First-principles data

| compound | symmetry | functional | result |
|---|---|---|---|
| Ra2VO4 | I4/mmm | r2SCAN+U | cell volume V 227.8 Å³; number of formula units Z 2 |
| VLiSe2 | R3m, #160 | HSE06 | cell volume V (hexagonal axes) 198.5 Å³; number of formula units Z 3; volume per atom 16.54 Å³ |
| Ta3B4 | Immm | MACE-MPA-0 (machine-learned potential) | cell volume V 146.3 Å³; number of atoms in the cell 14 |
| ordered Sc0.8In0.2N | Immm, #71 | r2SCAN | cell volume V (20 atoms) 232.7 Å³ |
| Mo3Ti | P4/mmm, #123 | PET-OMat-S (machine-learned potential) | cell volume V 62.88 Å³; number of formula units Z 1 |
| Ni5Co5Fe2 | Pmm2, #25 | r2SCAN | cell volume V 129.8 Å³; number of atoms in the cell 12 |
| HfRh | Pm-3m | r2SCAN | cell volume V 34.28 Å³; number of formula units Z 1; volume per atom 17.14 Å³ |
| SrMgAuGa | R3m | rVV10 | cell volume V (hexagonal axes) 309.9 Å³; number of formula units Z 3; volume per atom 25.83 Å³ |
| Al3NAs2 | I-4m2 | r2SCAN | cell volume V (Z = 2) 212.5 Å³; volume per atom 17.71 Å³ |
| Hg2GeS4 | I-42m, #121 | r2SCAN | cell volume V 356.2 Å³; number of formula units Z 2 |
| Ga2ZnS4 | P-3m1, #164 | SevenNet-0+D3(BJ) (machine-learned potential) | cell volume V 279.9 Å³; number of atoms in the cell 14 |
| CdTlAs3O6 | R3 | HSE06 | cell volume V (hexagonal axes) 666.4 Å³; number of formula units Z 3 |
| BiAu4Y | P6/mmm, #191 | r2SCAN | cell volume V (6 atoms) 128.9 Å³; volume per atom 21.49 Å³ |
| Rb2GeBr6 | Fm-3m, #225 | PBE | cell volume V 1261 Å³; number of atoms in the cell 36; volume per atom 35.02 Å³ |
| Ga2SiS | I-42d, #122 | HSE06 | cell volume V (Z = 4) 347.4 Å³; volume per atom 21.71 Å³ |
| WCo2B3 | P21/m | r2SCAN | cell volume V 104.4 Å³; number of formula units Z 2 |
| Ga2B4N3P3 | Cm, #8 | PBEsol | cell volume V 254.1 Å³; number of formula units Z 2 |
| Pd2Cu2Au | C2/m | r2SCAN | cell volume V 141.6 Å³; number of formula units Z 2 |
| rock salt KF | - | PET-OMAD-S (machine-learned potential) | cell volume V (8 atoms) 149.7 Å³ |
| AgLaOS | P3m1, #156 | PET-OMat-S (machine-learned potential) | cell volume V (Z = 1) 89.25 Å³ |
| GaTlPAs | P3m1, #156 | PBEsol | cell volume V 99.26 Å³; number of atoms in the cell 4; volume per atom 24.81 Å³ |
| PtPd4RuSi3 | Amm2, #38 | MACE-MPA-0 (machine-learned potential) | cell volume V (18 atoms) 257.9 Å³; volume per atom 14.33 Å³ |
| CuAu-ordered GaAs0.5Sb0.5 | P-4m2, #115 | PBE | cell volume V 108.0 Å³; number of atoms in the cell 4 |
| Pu2AcRb3S6 | C2/m, #12 | r2SCAN+rVV10 | cell volume V 714.5 Å³; number of atoms in the cell 24 |